SiGe (P63/mmc); PBE; cell volume 73.46 Å³; number of atoms in the cell 4
ScSb3Se4Te2 (Cm); rev-vdW-DF2; conventional cell volume 571.8 Å³; number of atoms in the cell 20
LiAgCo2F8 (Cmmm); r2SCAN+U; cell volume V (24 atoms) 291.4 Å³
YLi2SiN3 (C2/m); r2SCAN; unit cell volume 314.4 Å³; number of formula units Z 4
Al2InPAs2 (Imm2); GFN1-xTB (tight binding); conventional cell volume 274.2 Å³; number of atoms in the cell 12
TiAl4O8 (C2/m); HSE06; conventional cell volume 263.4 Å³; number of formula units Z 2
Cu2Se (Pn-3m); MACE-MPA-0+D3(BJ) (machine-learned potential); cell volume V 136.7 Å³; number of formula units Z 2; volume per atom 22.78 Å³
Au3Ag4 (Immm); PBEsol; cell volume V 234.3 Å³; number of atoms in the cell 14; volume per atom 16.74 Å³
Si5O4Se6 (C2221); r2SCAN; cell volume V (Z = 4) 1709 Å³
LuKO2 (R-3m); HSE06; volume of the conventional unit cell (hexagonal axes, 12 atoms) 184.4 Å³; volume per atom 15.37 Å³
MgCdSe2 (P3m1); PET-MAD-S 1.6 (machine-learned potential); cell volume (4 atoms) 110.2 Å³
CdZnO2 (P3m1); PBE; unit cell volume 173.6 Å³; number of atoms in the cell 12; volume per atom 14.47 Å³
Ca4YO(BO3)3 (Cm); r2SCAN; unit-cell volume (36 atoms) 445.3 Å³
Nb9Rh (P4/mmm); PBE; volume of the unit cell (Z = 1) 177.0 Å³
ZrLi3NaSe2S2 (Cmm2); vdW-DF-cx; unit cell volume 478.9 Å³; number of formula units Z 2
GaAgP2SeS5 (P1); r2SCAN+D3(BJ); cell volume (Z = 1) 208.0 Å³